Within DFT (PBEsol), CsC2O2 (#12) is found to have a lowest optical phonon at the zone centre (negative if imaginary) of 52.02 cm⁻¹, a mean electronic relative permittivity of 2.773 and a long-wavelength refractive index (mean over directions) of 1.665.

Within DFT (r2SCAN), Cs2SnBrI3 (#71) is found to have a lowest optical phonon at the zone centre (negative if imaginary) of 20.01 cm⁻¹.

SrTeO4 (P2/c) was studied in DFT (r2SCAN), where its lowest optical phonon at the zone centre (negative if imaginary) equals 46.11 cm⁻¹.

Nb3VC2N2 (#25) was studied in DFT (PBEsol), where its lowest optical phonon at the zone centre (negative if imaginary) equals 140.6 cm⁻¹.

RhAl3 (#194) was studied in DFT (PBEsol), where its lowest optical phonon at the zone centre (negative if imaginary) equals 87.55 cm⁻¹.

MgCo2B2 (#139) was studied in MACE-MPA-0 (machine-learned potential), where its lowest optical phonon at the zone centre (negative if imaginary) equals 203.3 cm⁻¹.

Within SevenNet-0+D3(BJ) (machine-learned potential), BaHfSb2O8 (#12) is found to have a lowest optical phonon at the zone centre (negative if imaginary) of -30.37 cm⁻¹.

Within DFT (PBEsol), Tl2PtBr5Cl (#107) is found to have a lowest optical phonon at the zone centre (negative if imaginary) of -28.55 cm⁻¹.

Within PET-OMat-S (machine-learned potential), LaOs2Al2B (#123) is found to have a lowest optical phonon at the zone centre (negative if imaginary) of 76.17 cm⁻¹.

Within DFT (r2SCAN), Cs4Na2Li2TeSe3 (#42) (at 6 GPa) is found to have a lowest optical phonon at the zone centre (negative if imaginary) of 52.48 cm⁻¹.

ZnPbP2 (#122) (under biaxial strain of +1% in the (001) plane) was studied in PET-OMat-S+D3(BJ) (machine-learned potential), where its lowest optical phonon at the zone centre (negative if imaginary) equals 57.85 cm⁻¹.

Within BEEF-vdW, AuF2 (#64) (uniaxially strained by +2% along [001]) (remark: doubtful: it relaxed to a cell whose proportions differ from the given one's by over 8%) is found to have a lowest optical phonon at the zone centre (negative if imaginary) of 14.87 cm⁻¹.

Within DFT (PBEsol), PdC2 (#205) is found to have a lowest optical phonon at the zone centre (negative if imaginary) of 91.82 cm⁻¹.

Within PET-OMAD-S+D3(BJ) (machine-learned potential), BeZn2Te3 (#44) is found to have a lowest optical phonon at the zone centre (negative if imaginary) of 54.43 cm⁻¹.

Within PET-OMat-S (machine-learned potential), Ca2LaNi (P4mm) is found to have a lowest optical phonon at the zone centre (negative if imaginary) of 58.03 cm⁻¹.

Within optB88-vdW, NbPt3 (P4/mmm) is found to have a lowest optical phonon at the zone centre (negative if imaginary) of 76.10 cm⁻¹.